First-principles data

PBEsol gives Mg3SeTe2 [I-4m2] a formation enthalpy of -0.94 eV per atom.